DFT results

[DFT-r2SCAN] SrSn3Te4 (space group Pm-3m): unit cell volume = 270.2 Å³, number of formula units Z = 1